Simulation summary

[r2SCAN+rVV10] C14H14ClN (space group P-1): effective mass of electrons at an angle of 7° to [111] = 1.1 m0, effective mass of electrons at an angle of 18° to [1−1−1] = 6.0 m0, effective mass of electrons at an angle of 19° to [11−1] = 38 m0
[r2SCAN] Pb2NbO2(SeO3)2Cl (space group P21): elastic constant C11 = 38.9 GPa, elastic constant C12 = 23.0 GPa, elastic constant C13 = 24.5 GPa, elastic constant C22 = 102 GPa, elastic constant C23 = 15.6 GPa, elastic constant C33 = 94.4 GPa
[RS-DDH] indium tantalate (space group Cmmm): calculated minimum direct band gap = 4.580 eV
[r2SCAN+rVV10 with HSE06 band edges] K3AlAs2 (space group P-1), interstitial H (remark: further charges may be stable): transition level (+1/−1) above Ev = 0.39 eV, transition level (+1/−1) below Ec = 0.77 eV